When the ZnMgTe (Zn content 93.75%)/ZnCdSe (Zn content 18.75%) interface on a (001) GaSb substrate is calculated with HSE06 with spin–orbit coupling, the electron barrier from Zn0.9375Mg0.0625Te into Zn0.1875Cd0.8125Se is -1.26 eV, the hole barrier from Zn0.9375Mg0.0625Te into Zn0.1875Cd0.8125Se is 0.715 eV, the theoretical E_g(Zn0.9375Mg0.0625Te) is 1.99 eV and the theoretical E_g(Zn0.1875Cd0.8125Se) is 1.45 eV. We ran HSE06 with spin–orbit coupling on In0.0625Ga0.9375P0.9375Sb0.0625/In0.125Al0.75Ga0.125P on GaAs0.375P0.625(001) and found that its electron barrier from In0.0625Ga0.9375P0.9375Sb0.0625 into In0.125Al0.75Ga0.125P is -0.382 eV, its hole barrier from In0.0625Ga0.9375P0.9375Sb0.0625 into In0.125Al0.75Ga0.125P is 0.614 eV, its theoretical E_g(In0.0625Ga0.9375P0.9375Sb0.0625) is 1.961 eV and its theoretical E_g(In0.125Al0.75Ga0.125P) is 2.193 eV. We ran HSE06 with spin–orbit coupling on InAs/In0.5Al0.25Ga0.25As0.5625Sb0.4375 on InAs(001) and found that its electron barrier from InAs into In0.5Al0.25Ga0.25As0.5625Sb0.4375 is 0.571 eV, its hole barrier from InAs into In0.5Al0.25Ga0.25As0.5625Sb0.4375 is -0.222 eV, its theoretical E_g(InAs) is 0.300 eV and its theoretical E_g(In0.5Al0.25Ga0.25As0.5625Sb0.4375) is 0.648 eV. We ran a dielectric-dependent hybrid with spin–orbit coupling on the β-Ga2O3/β-AlIn0.25Ga0.75O3 interface on a (−201) β-Ga2O3 substrate and found that its electron barrier from β-Ga2O3 into β-AlIn0.25Ga0.75O3 is 0.657 eV, its theoretical E_g(β-Ga2O3) is 5.050 eV and its theoretical E_g(β-AlIn0.25Ga0.75O3) is 5.746 eV. We ran HSE06 with spin–orbit coupling on the In0.5625Al0.4375As0.25P0.75/In0.125Al0.875As0.875P0.125 interface on a (001) InP substrate and found that its electron barrier from In0.5625Al0.4375As0.25P0.75 into In0.125Al0.875As0.875P0.125 is -0.111 eV, its hole barrier from In0.5625Al0.4375As0.25P0.75 into In0.125Al0.875As0.875P0.125 is -0.109 eV, its theoretical E_g(In0.5625Al0.4375As0.25P0.75) is 1.840 eV and its theoretical E_g(In0.125Al0.875As0.875P0.125) is 1.620 eV. When the β-(Al0.25Ga0.75)2O3/β-(Al0.625Ga0.375)2O3 interface on a (−201) β-Al0.75Ga1.25O3 substrate is calculated with a dielectric-dependent hybrid with spin–orbit coupling, the electron barrier from β-(Al0.25Ga0.75)2O3 into β-(Al0.625Ga0.375)2O3 is 0.728 eV, the theoretical E_g(β-(Al0.25Ga0.75)2O3) is 5.610 eV and the theoretical E_g(β-(Al0.625Ga0.375)2O3) is 6.578 eV. When the Al0.5625Ga0.4375As0.0625Sb0.9375/In0.4375Ga0.5625As0.375Sb0.625 interface on a (001) GaSb substrate is calculated with HSE06 with spin–orbit coupling, the electron barrier from Al0.5625Ga0.4375As0.0625Sb0.9375 into In0.4375Ga0.5625As0.375Sb0.625 is -0.852 eV, the hole barrier from Al0.5625Ga0.4375As0.0625Sb0.9375 into In0.4375Ga0.5625As0.375Sb0.625 is -0.132 eV, the theoretical E_g(Al0.5625Ga0.4375As0.0625Sb0.9375) is 1.264 eV and the theoretical E_g(In0.4375Ga0.5625As0.375Sb0.625) is 0.280 eV. When the AlGaAs (Al content 31.25%)/AlGaAs (Al content 43.75%) interface on a (001) GaAs substrate is calculated with HSE06 with spin–orbit coupling, the electron barrier from Al0.3125Ga0.6875As into Al0.4375Ga0.5625As is 0.124 eV, the hole barrier from Al0.3125Ga0.6875As into Al0.4375Ga0.5625As is 0.074 eV, the theoretical E_g(Al0.3125Ga0.6875As) is 1.718 eV and the theoretical E_g(Al0.4375Ga0.5625As) is 1.916 eV. When the AlAs/InAlAs (In content 12.5%) interface on a (110) In0.625Ga0.375P substrate is calculated with HSE06 with spin–orbit coupling, the electron barrier from AlAs into In0.125Al0.875As is 0.053 eV, the hole barrier from AlAs into In0.125Al0.875As is -0.065 eV, the theoretical E_g(AlAs) is 1.959 eV and the theoretical E_g(In0.125Al0.875As) is 1.947 eV. When the La0.5Bi0.5ScO3/BaZr0.5Ti0.5O3 interface on a (001) PrScO3 substrate is calculated with a dielectric-dependent hybrid with spin–orbit coupling (remark: this method failed a lab check: barrier for electrons), the electron barrier from La0.5Bi0.5ScO3 into BaZr0.5Ti0.5O3 is -0.660 eV. We ran HSE06 with spin–orbit coupling on GaP0.625Sb0.375/InP on InP(110) and found that its electron barrier from GaP0.625Sb0.375 into InP is -0.147 eV, its hole barrier from GaP0.625Sb0.375 into InP is 0.803 eV, its theoretical E_g(GaP0.625Sb0.375) is 0.729 eV and its theoretical E_g(InP) is 1.38 eV. When the β-(Al0.25Ga0.75)2O3/β-Al1.25In0.25Ga0.5O3 interface on a (−201) β-Ga2O3 substrate is calculated with a dielectric-dependent hybrid with spin–orbit coupling, the electron barrier from β-(Al0.25Ga0.75)2O3 into β-Al1.25In0.25Ga0.5O3 is 0.443 eV, the theoretical E_g(β-(Al0.25Ga0.75)2O3) is 5.409 eV and the theoretical E_g(β-Al1.25In0.25Ga0.5O3) is 5.958 eV. We ran HSE06 with spin–orbit coupling on the InP/AlPSb (Sb content 62.5%) interface on a (001) InP substrate and found that its electron barrier from InP into AlP0.375Sb0.625 is 0.484 eV, its hole barrier from InP into AlP0.375Sb0.625 is -0.485 eV, its theoretical E_g(InP) is 1.38 eV and its theoretical E_g(AlP0.375Sb0.625) is 1.38 eV. We ran HSE06 with spin–orbit coupling on the InAlSb (In content 62.5%)/InAlSb (In content 75%) interface on a (001) InSb substrate and found that its electron barrier from In0.625Al0.375Sb into In0.75Al0.25Sb is -0.125 eV, its hole barrier from In0.625Al0.375Sb into In0.75Al0.25Sb is -0.017 eV, its theoretical E_g(In0.625Al0.375Sb) is 0.528 eV and its theoretical E_g(In0.75Al0.25Sb) is 0.387 eV. We ran a dielectric-dependent hybrid with spin–orbit coupling on the BaTiO3/Ba0.5Pb0.5TiO3 interface on a (001) Ba0.5Pb0.5Sn0.25Ti0.75O3 substrate (remark: this method failed a lab check: barrier for electrons) and found that its electron barrier from BaTiO3 into Ba0.5Pb0.5TiO3 is 0.0185 eV. We ran HSE06 with spin–orbit coupling on the AlAs0.3125P0.5625Sb0.125/AlAsP (P content 68.75%) interface on a (001) AlAs0.3125P0.6875 substrate and found that its electron barrier from AlAs0.3125P0.5625Sb0.125 into AlAs0.3125P0.6875 is 0.0318 eV, its hole barrier from AlAs0.3125P0.5625Sb0.125 into AlAs0.3125P0.6875 is 0.459 eV, its theoretical E_g(AlAs0.3125P0.5625Sb0.125) is 1.60 eV and its theoretical E_g(AlAs0.3125P0.6875) is 2.09 eV. When the AlGaP (Al content 87.5%)/GaAs interface on a (001) GaAs substrate is calculated with HSE06 with spin–orbit coupling, the electron barrier from Al0.875Ga0.125P into GaAs is 0.268 eV, the hole barrier from Al0.875Ga0.125P into GaAs is -0.824 eV, the theoretical E_g(Al0.875Ga0.125P) is 1.860 eV and the theoretical E_g(GaAs) is 1.304 eV. We ran HSE06 with spin–orbit coupling on the In0.0625Ga0.9375As0.1875Sb0.8125/In0.6875Ga0.3125As0.6875Sb0.3125 interface on a (001) InP0.8125Sb0.1875 substrate and found that its electron barrier from In0.0625Ga0.9375As0.1875Sb0.8125 into In0.6875Ga0.3125As0.6875Sb0.3125 is -0.524 eV, its hole barrier from In0.0625Ga0.9375As0.1875Sb0.8125 into In0.6875Ga0.3125As0.6875Sb0.3125 is 0.212 eV, its theoretical E_g(In0.0625Ga0.9375As0.1875Sb0.8125) is 0.504 eV and its theoretical E_g(In0.6875Ga0.3125As0.6875Sb0.3125) is 0.192 eV. When the In0.375Ga0.625As0.875P0.125/GaAs interface on a (110) GaAs substrate is calculated with HSE06 with spin–orbit coupling, the electron barrier from In0.375Ga0.625As0.875P0.125 into GaAs is 0.170 eV, the hole barrier from In0.375Ga0.625As0.875P0.125 into GaAs is 0.134 eV, the theoretical E_g(In0.375Ga0.625As0.875P0.125) is 1.001 eV and the theoretical E_g(GaAs) is 1.304 eV. We ran HSE06 with spin–orbit coupling on the ZnO/MgZnO (Mg content 37.5%) interface on a (0001) ZnO substrate and found that its electron barrier from ZnO into Mg0.375Zn0.625O is 0.509 eV, its theoretical E_g(ZnO) is 2.47 eV and its theoretical E_g(Mg0.375Zn0.625O) is 3.34 eV. When Ge/Cd0.0625Mg0.9375S0.875Te0.125 on Ge(110) is calculated with HSE06 with spin–orbit coupling (remark: this method failed a lab check: barrier for electrons), the electron barrier from Ge into Cd0.0625Mg0.9375S0.875Te0.125 is 0.326 eV. When the In0.8125Al0.1875As0.4375P0.5625/InP interface on a (001) InP substrate is calculated with HSE06 with spin–orbit coupling, the electron barrier from In0.8125Al0.1875As0.4375P0.5625 into InP is -0.044 eV, the hole barrier from In0.8125Al0.1875As0.4375P0.5625 into InP is 0.129 eV, the theoretical E_g(In0.8125Al0.1875As0.4375P0.5625) is 1.300 eV and the theoretical E_g(InP) is 1.384 eV. We ran HSE06 with spin–orbit coupling on AlAs0.4375Sb0.5625/In0.6875Ga0.3125As on InP(110) and found that its electron barrier from AlAs0.4375Sb0.5625 into In0.6875Ga0.3125As is -0.882 eV, its hole barrier from AlAs0.4375Sb0.5625 into In0.6875Ga0.3125As is -0.017 eV, its theoretical E_g(AlAs0.4375Sb0.5625) is 1.399 eV and its theoretical E_g(In0.6875Ga0.3125As) is 0.500 eV. We ran HSE06 with spin–orbit coupling on the In0.25Ga0.75As0.5Sb0.5/AlAsSb (Sb content 56.25%) interface on a (001) GaSb substrate and found that its electron barrier from In0.25Ga0.75As0.5Sb0.5 into AlAs0.4375Sb0.5625 is 0.642 eV, its hole barrier from In0.25Ga0.75As0.5Sb0.5 into AlAs0.4375Sb0.5625 is 0.414 eV, its theoretical E_g(In0.25Ga0.75As0.5Sb0.5) is 0.246 eV and its theoretical E_g(AlAs0.4375Sb0.5625) is 1.303 eV.